Simulation summary

CaSnSr [Pnma] by r2SCAN meta-GGA -> unit cell volume 420.0 Å³, number of formula units Z 4, volume per atom 35.00 Å³